Calculated properties

## Sr4ZnCdSi4O2S12 (space group P-4)
DFT (PBEsol) results
cell volume V: 535.2 Å³
number of formula units Z: 1